CO2 (C2)
functional: PBEsol
unit cell volume (24 atoms): 219.9 Å³

Mn₂Sb₂Sr (P3̄m1, No. 164)
functional: PBEsol
remark: not the ground state
unit cell volume: 124.1 Å³
number of atoms in the cell: 5

As₃DyPd₄ (P4/mmm, No. 123)
functional: r²SCAN
unit cell volume (Z = 1): 142.8 Å³

ordered AuCl₀.₅I₀.₅ (Amm2, No. 38)
functional: rev-vdW-DF2
unit cell volume (8 atoms): 185.1 Å³

MnNPb₂Sb (P4/mmm, No. 123)
functional: SCAN
remark: not the ground state
unit cell volume: 114.0 Å³
number of atoms in the cell: 5

MnTe₃ (P2₁/m, No. 11)
functional: rev-vdW-DF2
unit cell volume (8 atoms): 207.5 Å³

PPdRh (P4/nmm, No. 129)
functional: r²SCAN+rVV10
unit cell volume: 85.89 Å³
number of atoms in the cell: 6

AlAu₂InPt₂Ti₂ (P4̄m2, No. 115)
functional: MACE-MPA-0 (machine-learned potential)
unit cell volume: 134.8 Å³
number of formula units Z: 1